Calculations on orthorhombic ordered Ge₀.₁₂₅Si₀.₈₇₅ (space group Cmm2, No. 35) with SCAN+rVV10 yield a cell volume of 340.6 Å³, a number of atoms in the cell of 16 and a volume per atom of 21.28 Å³.
Calculations on hexagonal lanthanum oxide (space group P-3m1, No. 164) with PET-OMat-S (machine-learned potential) yield a unit-cell volume (Z = 1) of 82.96 Å³ and a volume per atom of 16.59 Å³.
With HSE06+D3, we obtain for LiYCl4 (space group C2/m) a volume of the unit cell of 309.5 Å³ and a number of atoms in the cell of 12.
Calculations on LuH2I (space group R-3m) with optPBE-vdW yield a conventional cell volume (hexagonal axes, Z = 6) of 415.1 Å³.
Calculations on LiRhCdSn (space group F-43m) with DFT (r2SCAN) yield a conventional cell volume of 267.2 Å³ and a number of formula units Z of 4.
With DFT (r2SCAN), we obtain for BaI2Cl4 (space group I4/mmm) a unit cell volume of 536.5 Å³ and a number of formula units Z of 2.
Calculations on tetragonal Y₂BiO₂ (space group I4/mmm, No. 139) with LAK yield a conventional cell volume of 210.9 Å³ and a number of atoms in the cell of 10.
With DFT (r2SCAN), we obtain for orthorhombic MgPbS₂ (space group Pmmn, No. 59) a volume of the unit cell of 178.2 Å³ and a number of atoms in the cell of 8.
With DFT (r2SCAN), we obtain for monoclinic Ni₂Cu₈Zn (space group C2/m, No. 12) a unit cell volume (Z = 2) of 249.7 Å³.
With SevenNet-l3i5 (machine-learned potential), we obtain for CoAg3Zn4 (space group P4/mmm) a volume of the conventional unit cell of 122.6 Å³ and a number of formula units Z of 1.
With r²SCAN+D3(BJ), we obtain for monoclinic Se₂S (space group C2, No. 5) a unit-cell volume of 157.5 Å³, a number of formula units Z of 2 and a volume per atom of 26.25 Å³.
Calculations on triclinic Ba₄Zn₄P₂BiSbO₂ (space group P1, No. 1) with DFT (r2SCAN) yield a unit-cell volume (Z = 1) of 338.5 Å³ and a volume per atom of 24.18 Å³.
With DFT (r2SCAN), we obtain for orthorhombic AgBiHf₂O₆ (space group Pmn2₁, No. 31) a volume of the unit cell (Z = 2) of 261.6 Å³.
With r²SCAN+rVV10, we obtain for Tm10S19 (space group P42/n) a volume of the conventional unit cell of 1116 Å³ and a number of formula units Z of 2.
Calculations on monoclinic Nb₉Te₄Se₂ (space group C2/m, No. 12) with rev-vdW-DF2 yield a cell volume V of 645.2 Å³, a number of atoms in the cell of 30 and a volume per atom of 21.51 Å³.
Calculations on rhombohedral MnVF₆ (space group R-3, No. 148) with r²SCAN+U yield a conventional cell volume (hexagonal axes, Z = 3) of 315.8 Å³.